| crystal | symmetry | theory | result |
|---|---|---|---|
| Ca₂Se₆Y₃ | No. 12 | r²SCAN+rVV10 | Fermi-level DOS projected onto Ca 3d orbitals (per eV per Ca atom) 0.23; Fermi-level DOS projected onto Y 4d orbitals (per eV per Y atom) 0.60; Fermi-level DOS projected onto Se 4p orbitals (per eV per Se atom) 0.040 |
| ordered AgBr₁.₅Cl₀.₅ | No. 6 | r²SCAN+rVV10 | Fermi-level DOS projected onto Ag 4d orbitals (per eV per Ag atom) 0.40; Fermi-level DOS projected onto Br 4p orbitals (per eV per Br atom) 0.57; Fermi-level DOS projected onto Cl 3p orbitals (per eV per Cl atom) 0.29 |
| HfPtZn2 | F-43m | r²SCAN | Fermi-level DOS projected onto Hf 5d orbitals (per eV per Hf atom) 1.01; Fermi-level DOS projected onto Pt 5d orbitals (per eV per Pt atom) 0.21; Fermi-level DOS projected onto Zn 3d orbitals (per eV per Zn atom) 0.014 |
| Pd3VSe4 | P-43m | r²SCAN+rVV10 | Fermi-level DOS projected onto Pd 4d orbitals (per eV per Pd atom) 0.95; Fermi-level DOS projected onto V 3d orbitals (per eV per V atom) 1.15; Fermi-level DOS projected onto Se 4p orbitals (per eV per Se atom) 0.83 |
| BNi₅Si | No. 123 | r²SCAN | Fermi-level DOS projected onto Ni 3d orbitals (per eV per Ni atom) 0.82; Fermi-level DOS projected onto Si 3p orbitals (per eV per Si atom) 0.13; Fermi-level DOS projected onto B 2p orbitals (per eV per B atom) 0.22 |
| Cu₂SiSr | No. 63 | r²SCAN | Fermi-level DOS projected onto Sr 4d orbitals (per eV per Sr atom) 0.50; Fermi-level DOS projected onto Cu 3d orbitals (per eV per Cu atom) 0.13; Fermi-level DOS projected onto Si 3p orbitals (per eV per Si atom) 0.66 |
| Pt3Ga2Ge | P21/m | r²SCAN | Fermi-level DOS projected onto Pt 5d orbitals (per eV per Pt atom) 0.19; Fermi-level DOS projected onto Ga 4s orbitals (per eV per Ga atom) 0.055; Fermi-level DOS projected onto Ga 4p orbitals (per eV per Ga atom) 0.20; Fermi-level DOS projected onto Ge 4s orbitals (per eV per Ge atom) 0.067; Fermi-level DOS projected onto Ge 4p orbitals (per eV per Ge atom) 0.24 |
| Ni₃Si₄Ti₂ | No. 64 | r²SCAN | Fermi-level DOS projected onto Ti 3d orbitals (per eV per Ti atom) 0.91; Fermi-level DOS projected onto Ni 3d orbitals (per eV per Ni atom) 0.37; Fermi-level DOS projected onto Si 3p orbitals (per eV per Si atom) 0.14 |
| Ti3RhGa2 | P4/mmm | r²SCAN | Fermi-level DOS projected onto Ti 3d orbitals (per eV per Ti atom) 1.03; Fermi-level DOS projected onto Rh 4d orbitals (per eV per Rh atom) 0.35; Fermi-level DOS projected onto Ga 4s orbitals (per eV per Ga atom) 0.027; Fermi-level DOS projected onto Ga 4p orbitals (per eV per Ga atom) 0.13 |
| In₄Pd₁₅Pt | No. 123 | r²SCAN | Fermi-level DOS projected onto Pd 4d orbitals (per eV per Pd atom) 0.90; Fermi-level DOS projected onto Pt 5d orbitals (per eV per Pt atom) 1.72; Fermi-level DOS projected onto In 5s orbitals (per eV per In atom) 0.13; Fermi-level DOS projected onto In 5p orbitals (per eV per In atom) 0.14 |
| Au₅Ga₄Ni | No. 12 | r²SCAN | Fermi-level DOS projected onto Ni 3d orbitals (per eV per Ni atom) 0.52; Fermi-level DOS projected onto Au 5d orbitals (per eV per Au atom) 0.095; Fermi-level DOS projected onto Ga 4s orbitals (per eV per Ga atom) 0.094; Fermi-level DOS projected onto Ga 4p orbitals (per eV per Ga atom) 0.37 |
| Al₃DyZn₅ | No. 139 | r²SCAN | Fermi-level DOS projected onto Dy 5d orbitals (per eV per Dy atom) 0.43; Fermi-level DOS projected onto Zn 3d orbitals (per eV per Zn atom) 0.007; Fermi-level DOS projected onto Al 3p orbitals (per eV per Al atom) 0.17 |
| Ag₆YZr | No. 25 | r²SCAN | Fermi-level DOS projected onto Y 4d orbitals (per eV per Y atom) 0.77; Fermi-level DOS projected onto Zr 4d orbitals (per eV per Zr atom) 1.82; Fermi-level DOS projected onto Ag 4d orbitals (per eV per Ag atom) 0.051 |
| Ni₃RhTi₄ | No. 166 | r²SCAN | Fermi-level DOS projected onto Ti 3d orbitals (per eV per Ti atom) 1.26; Fermi-level DOS projected onto Ni 3d orbitals (per eV per Ni atom) 0.75; Fermi-level DOS projected onto Rh 4d orbitals (per eV per Rh atom) 0.26 |
| CuGePt₂ | No. 69 | r²SCAN | Fermi-level DOS projected onto Pt 5d orbitals (per eV per Pt atom) 0.22; Fermi-level DOS projected onto Cu 3d orbitals (per eV per Cu atom) 0.12; Fermi-level DOS projected onto Ge 4s orbitals (per eV per Ge atom) 0.056; Fermi-level DOS projected onto Ge 4p orbitals (per eV per Ge atom) 0.27 |
| LiRu₃Y₄ | No. 123 | r²SCAN | Fermi-level DOS projected onto Y 4d orbitals (per eV per Y atom) 0.35; Fermi-level DOS projected onto Ru 4d orbitals (per eV per Ru atom) 0.32 |
| Al₃HfTi₅ | No. 193 | r²SCAN | Fermi-level DOS projected onto Hf 5d orbitals (per eV per Hf atom) 0.85; Fermi-level DOS projected onto Ti 3d orbitals (per eV per Ti atom) 1.40; Fermi-level DOS projected onto Al 3p orbitals (per eV per Al atom) 0.19 |
| In₄Zn | No. 87 | r²SCAN | Fermi-level DOS projected onto Zn 3d orbitals (per eV per Zn atom) 0.006; Fermi-level DOS projected onto In 5s orbitals (per eV per In atom) 0.13; Fermi-level DOS projected onto In 5p orbitals (per eV per In atom) 0.30 |
| CaGe₂Mn | No. 11 | r²SCAN | Fermi-level DOS projected onto Ca 3d orbitals (per eV per Ca atom) 0.25; Fermi-level DOS projected onto Mn 3d orbitals (per eV per Mn atom) 0.72; Fermi-level DOS projected onto Ge 4s orbitals (per eV per Ge atom) 0.026; Fermi-level DOS projected onto Ge 4p orbitals (per eV per Ge atom) 0.23 |
| Al₄AuCa₂Pd | No. 38 | r²SCAN | Fermi-level DOS projected onto Ca 3d orbitals (per eV per Ca atom) 0.34; Fermi-level DOS projected onto Pd 4d orbitals (per eV per Pd atom) 0.12; Fermi-level DOS projected onto Au 5d orbitals (per eV per Au atom) 0.065; Fermi-level DOS projected onto Al 3p orbitals (per eV per Al atom) 0.38 |
| Ga₅In₄Zn | No. 5 | r²SCAN | Fermi-level DOS projected onto Zn 3d orbitals (per eV per Zn atom) 0.015; Fermi-level DOS projected onto In 5s orbitals (per eV per In atom) 0.11; Fermi-level DOS projected onto In 5p orbitals (per eV per In atom) 0.32; Fermi-level DOS projected onto Ga 4s orbitals (per eV per Ga atom) 0.083; Fermi-level DOS projected onto Ga 4p orbitals (per eV per Ga atom) 0.36 |
| G-phase Hf₆Ni₁₆Si₇ | - | r²SCAN | Fermi-level DOS projected onto Hf 5d orbitals (per eV per Hf atom) 0.55; Fermi-level DOS projected onto Ni 3d orbitals (per eV per Ni atom) 0.47; Fermi-level DOS projected onto Si 3p orbitals (per eV per Si atom) 0.27 |
| Bi₂NdNi₂ | No. 129 | r²SCAN | Fermi-level DOS projected onto Nd 5d orbitals (per eV per Nd atom) 0.48; Fermi-level DOS projected onto Ni 3d orbitals (per eV per Ni atom) 0.47; Fermi-level DOS projected onto Bi 6s orbitals (per eV per Bi atom) 0.028; Fermi-level DOS projected onto Bi 6p orbitals (per eV per Bi atom) 0.26 |
| Au₂CaGa₂Zn | No. 164 | r²SCAN | Fermi-level DOS projected onto Ca 3d orbitals (per eV per Ca atom) 0.38; Fermi-level DOS projected onto Au 5d orbitals (per eV per Au atom) 0.081; Fermi-level DOS projected onto Zn 3d orbitals (per eV per Zn atom) 0.008; Fermi-level DOS projected onto Ga 4s orbitals (per eV per Ga atom) 0.042; Fermi-level DOS projected onto Ga 4p orbitals (per eV per Ga atom) 0.45 |
| HfZr2Ni2Pd2Sb4 | Pm | r²SCAN | Fermi-level DOS projected onto Hf 5d orbitals (per eV per Hf atom) 0.32; Fermi-level DOS projected onto Zr 4d orbitals (per eV per Zr atom) 0.58; Fermi-level DOS projected onto Ni 3d orbitals (per eV per Ni atom) 0.29; Fermi-level DOS projected onto Pd 4d orbitals (per eV per Pd atom) 0.12; Fermi-level DOS projected onto Sb 5s orbitals (per eV per Sb atom) 0.012; Fermi-level DOS projected onto Sb 5p orbitals (per eV per Sb atom) 0.12 |
| La₃Sc₂Zn₃ | No. 71 | r²SCAN | Fermi-level DOS projected onto La 5d orbitals (per eV per La atom) 1.35; Fermi-level DOS projected onto La 4f orbitals (per eV per La atom) 0.12; Fermi-level DOS projected onto Sc 3d orbitals (per eV per Sc atom) 0.98; Fermi-level DOS projected onto Zn 3d orbitals (per eV per Zn atom) 0.019 |
| CaIr₃Sn₇ | No. 167 | r²SCAN | Fermi-level DOS projected onto Ca 3d orbitals (per eV per Ca atom) 0.14; Fermi-level DOS projected onto Ir 5d orbitals (per eV per Ir atom) 0.19; Fermi-level DOS projected onto Sn 5s orbitals (per eV per Sn atom) 0.038; Fermi-level DOS projected onto Sn 5p orbitals (per eV per Sn atom) 0.19 |
| CuGa₂Ni₅ | No. 55 | r²SCAN | Fermi-level DOS projected onto Ni 3d orbitals (per eV per Ni atom) 0.83; Fermi-level DOS projected onto Cu 3d orbitals (per eV per Cu atom) 0.18; Fermi-level DOS projected onto Ga 4s orbitals (per eV per Ga atom) 0.12; Fermi-level DOS projected onto Ga 4p orbitals (per eV per Ga atom) 0.14 |
| Ca2LaCu2Ge2 | R-3m | r²SCAN+rVV10 | Fermi-level DOS projected onto Ca 3d orbitals (per eV per Ca atom) 0.46; Fermi-level DOS projected onto La 5d orbitals (per eV per La atom) 0.92; Fermi-level DOS projected onto La 4f orbitals (per eV per La atom) 0.073; Fermi-level DOS projected onto Cu 3d orbitals (per eV per Cu atom) 0.14; Fermi-level DOS projected onto Ge 4s orbitals (per eV per Ge atom) 0.014; Fermi-level DOS projected onto Ge 4p orbitals (per eV per Ge atom) 0.58 |
| NiSc₄Si₈ | No. 25 | r²SCAN | Fermi-level DOS projected onto Sc 3d orbitals (per eV per Sc atom) 0.40; Fermi-level DOS projected onto Ni 3d orbitals (per eV per Ni atom) 0.23; Fermi-level DOS projected onto Si 3p orbitals (per eV per Si atom) 0.17 |
| As₂EuFe₂ | No. 139 | r²SCAN | Fermi-level DOS projected onto Eu 5d orbitals (per eV per Eu atom) 0.14; Fermi-level DOS projected onto Eu 4f orbitals (per eV per Eu atom) 0.36; Fermi-level DOS projected onto Fe 3d orbitals (per eV per Fe atom) 0.22; Fermi-level DOS projected onto As 4s orbitals (per eV per As atom) 0.009; Fermi-level DOS projected onto As 4p orbitals (per eV per As atom) 0.059 |
| CuNi₉Ti₂ | No. 123 | r²SCAN | Fermi-level DOS projected onto Ti 3d orbitals (per eV per Ti atom) 0.34; Fermi-level DOS projected onto Ni 3d orbitals (per eV per Ni atom) 0.62; Fermi-level DOS projected onto Cu 3d orbitals (per eV per Cu atom) 0.35 |